Computed values

Cu₂LaSrSb₂ in P-3m1, K_La, 1 in 4 | DFT-PBEsol | DOS within ~0.4 eV of E_F 0.361 states/eV per atom
Al₃Ir₄Fe in P4/mmm, V_Al⁰ (site 3 of 3), 32-atom cell | DFT (r2SCAN) | DOS within ~0.4 eV of E_F 0.170 states/eV per atom | DOS spin polarization near E_F 22.81 % | net spin magnetic moment per cell 17.8 Bohr magnetons | max. atomic spin moment m_s 3.474 Bohr magnetons
Mn₄NbTi in P-3m1 | LAK (remark: doubtful: the cells may be in different spin or electronic states, so their differences needn't come from the stated change) | DOS within ~0.4 eV of E_F 1.278 states/eV per atom
Ti₃Hf₃GeSi₂ in P31m | DFT (r2SCAN) | DOS within ~0.4 eV of E_F 0.584 states/eV per atom